r2SCAN+rVV10 gives Al$_{0.53}$B$_{0.47}$O$_{1.186}$N$_{0.209}$ glass (remark: a learned potential made the glass) a harmonic heat capacity (100 K) of 0.252 J/(g K), a harmonic heat capacity (150 K) of 0.424 J/(g K), a harmonic heat capacity (200 K) of 0.580 J/(g K), a harmonic heat capacity (250 K) of 0.713 J/(g K), a harmonic heat capacity (300 K) of 0.824 J/(g K) and a harmonic heat capacity (400 K) of 0.992 J/(g K).
HSE06+D3(BJ) predicts that cubic ordered Hf$_{0.75}$Ti$_{0.25}$O$_{2}$ (Pm-3m, No. 221) has a computed band gap of 3.1 eV.
MACE-MPA-0 (machine-learned potential) predicts that Co$_{\mathrm{Pt}}$ in trigonal Mg$_{6}$PtIn$_{2}$ (P31m, No. 157) (1 in 6) has a substitution energy of 2.5 eV.
r2SCAN gives orthorhombic Zr$_{2}$RhPt$_{5}$ (Pbam, No. 55) an interband ε2 (3 eV) of 32 and an interband ε2 (5 eV) of 9.9.
r2SCAN gives tetragonal SrPd$_{2}$Si$_{2}$ (101) (I4/mmm, No. 139) (outermost layer a half-occupied layer of Sr, subsurface Pd) an outer atoms move out from slab middle (Sr) of -0.08 Å.
r2SCAN predicts that 84.4SiO$_{2}$·15.6Ta$_{2}$O$_{5}$ glass (remark: a learned potential made the glass) has a formation energy of -2.913 eV/atom.
r2SCAN gives monoclinic Ta$_{2}$Se$_{2}$S (P2$_{1}$/m, No. 11) a field gradient Vzz (S) of 2.24 ×10²¹ V/m², a field gradient's asymmetry (S) of 0.78, a quadrupole coupling size (S) of 3.76 MHz and a highest NQR line (S) of 2.06 MHz.
r2SCAN gives tetragonal Sc$_{2}$Pt$_{2}$BiSb (P-4m2, No. 115) (temperature: 300, grain: 50) a lattice thermal conductivity in its best direction at 300 K by the Boltzmann equation in r2SCAN of 10.49 W/(m K), a mean lattice thermal conductivity with one isotope of each element at 300 K by the Boltzmann equation in r2SCAN of 10.22 W/(m K), a share of the heat-carrying phonons' scattering that is by four-phonon collisions at 300 K by the Boltzmann equation in r2SCAN of 5.3 %, a free path beyond which half of the heat is carried at 300 K by the Boltzmann equation in r2SCAN of 91.5 nm, a lattice thermal conductivity along a at 300 K by the Boltzmann equation in r2SCAN of 10.49 W/(m K) and a lattice thermal conductivity along b at 300 K by the Boltzmann equation in r2SCAN of 10.49 W/(m K).
r2SCAN with HSE06 band edges gives Zn$_{\mathrm{i}}$ in monoclinic ZnP$_{2}$S$_{6}$ (C2/c, No. 15) (in the growth that favours it most) (remark: further charges may be stable) a formation energy with Fermi level in mid gap of 2.11 eV.
r2SCAN predicts that orthorhombic Sc$_{2}$Ga$_{3}$Sn$_{3}$ (Pmmm, No. 47) has an elastic constant (C44) of 11.3 GPa, an elastic constant (C55) of 16.1 GPa and an elastic constant (C66) of 35.5 GPa.
HSE06 gives tetragonal Fe$_{4}$Ir (I4/m, No. 87) (+3% uniaxial strain along [110]) a volume of 13 Å³ per atom.
r2SCAN+rVV10 shifted to the HSE06 gap predicts that monoclinic CsKZrS$_{3}$ (C2/c, No. 15) has a refractive index at long wavelengths of 2.10, an electronic permittivity of 4.39, a refractive index at 589 nm of 2.22, a birefringence at long wavelengths of 0.152, a birefringence at 589 nm of 0.214 and a Abbe number of 11.
PBEsol predicts that CaO2 (Cmcm) (on the lattice of SrO2) has a mean distance to the nearest neighbour of 1.813 Å and a mean distance from the Ca site to its 8 nearest neighbours of 2.522 Å.
r2SCAN gives VCrRuSi (F-43m) an electrons per atom (filled shells, V 3d) of 3.8, a band centre from the Fermi level (filled shells, V 3d) of -2.68 eV, an electrons per atom (filled shells, Cr 3d) of 5.3, a band centre from the Fermi level (filled shells, Cr 3d) of -2.12 eV, an electrons per atom (filled shells, Ru 4d) of 7.4 and a band centre from the Fermi level (filled shells, Ru 4d) of -3.58 eV.
r2SCAN gives tetragonal La$_{4}$Al$_{3}$O$_{10}$ (I4/mmm, No. 139) a volume of 12 Å³ per atom.
r2SCAN with HSE06 band edges gives O vacancy in CaTe3O8 (C2/c) (site 8f at 0.1 0.24 0.12) (remark: further charges may be stable; From another starting structure this defect rearranged the whole cell, so a lower form exists, its energies are upper limits, and its levels may be wrong) an emission width at 300 K (electron capture at charge +2) of 0.70 eV.
r2SCAN+rVV10 shifted to the HSE06 gap predicts that Ra3AsBr3 (Pm-3m) has a direct absorption at 589 nm of 12 per μm and an efficiency of an ideal solar cell 0.5 μm thick by direct absorption of 30.2 %.
HSE06 gives triclinic C$_{12}$H$_{8}$MnN$_{10}$ (P-1, No. 2) a computed band gap of 3.1 eV.
r2SCAN + SOC gives LiZnN (F-43m) (remark: The undoped crystal's own electrons and holes change the coefficient by 10 μV/K or more up to 10¹⁸ per cm³ at 900 K, and the second set's often at heavier doping and lower temperature too. Those values hang on the gap, and on giving electrons and holes the same relaxation time. r2SCAN usually makes a gap too narrow. HSE06 gives these bands a gap of 1.90 eV) a undoped Seebeck coefficient (600 K) of -569 μV/K and a undoped Seebeck coefficient (900 K) of -349 μV/K.
r2SCAN + SOC gives Ba2AgAlS4 (P21/c) a r2SCAN gap with the coupling of 2.44 eV.
r2SCAN+rVV10 predicts that monoclinic Cr$_{2}$SnSe$_{5}$ (C2, No. 5) (remark: the magnetic order is undecided) has a largest atomic moment of 2.92 μB, a magnetisation of 0.10 T and a lead of parallel spins over the best other order of -9 meV per magnetic atom.
MACE-MPA-0 (machine-learned potential) gives rhombohedral AgNCO (R-3, No. 148) (remark: doubtful: it relaxed to a cell whose proportions differ from the given one's by over 8%) a formation energy of 0.2 eV per atom.
r2SCAN predicts that rhombohedral Ag$_{3}$Sc$_{3}$TiSe$_{8}$ (R-3m, No. 166) has an electronic permittivity of 10.5, an ionic permittivity of 39.4, a refractive index of 3.24, a birefringence of 0.432, a reflectance below the gap of 0.279 and an electronic polarisability of 62.5 Å³ per formula unit.
HSE06+BSE predicts that triclinic Na$_{4}$Li$_{4}$HfZrO$_{8}$ (P-1, No. 2) has a binding energy of the lowest direct exciton of 0.753 eV and a refractive index at 589 nm with excitons of 1.914.
r2SCAN gives orthorhombic ScPtGe (100) (Pnma, No. 62) (outermost layer a half-occupied layer of Sc, subsurface PtGe) a work function of 2.9 eV.
r2SCAN+rVV10 predicts that monoclinic TbLu$_{3}$Br$_{6}$ (P2/m, No. 10) has a formation energy of -1.7 eV per atom.
r2SCAN predicts that tetragonal Ca$_{2}$Rh$_{3}$CuGe$_{4}$ (P-4m2, No. 115) has a states at the Fermi level per eV per atom of its element (Ca 3d) of 0.43, a states at the Fermi level per eV per atom of its element (Rh 4d) of 0.70, a states at the Fermi level per eV per atom of its element (Cu 3d) of 0.15, a states at the Fermi level per eV per atom of its element (Ge 4s) of 0.053 and a states at the Fermi level per eV per atom of its element (Ge 4p) of 0.50.
r2SCAN+rVV10 with HSE06 band edges gives the NaBr (100)/Xe (100) interface a valence offset (film less substrate) of 1.42 eV and a conduction offset (film less substrate) of -0.210 eV.
r2SCAN predicts that TaCo3B2 (P6/mmm) has a volume of 10 Å³ per atom.
r2SCAN gives monoclinic Li$_{2}$Cu$_{3}$(SeO$_{3}$)$_{2}$(SeO$_{4}$)$_{2}$ (C2/c, No. 15) (at 600 K) a lattice thermal conductivity within one 100 nm grain (a) of 1.0 W/(m K), a lattice thermal conductivity within one 100 nm grain (b) of 1.3 W/(m K) and a lattice thermal conductivity within one 100 nm grain (c) of 0.82 W/(m K).
RPA@r2SCAN predicts that cubic Mg$_{2}$NiCd (Fm-3m, No. 225) has a formation energy of -0.1 eV per atom.
r2SCAN predicts that a vacancy of Hf next to a vacancy of O in HfO2 (Pca21) (remark: v_Hf–v_O(-6) may not be converged) has a metastable transition level above valence band (-5/-6) of 4.87 eV.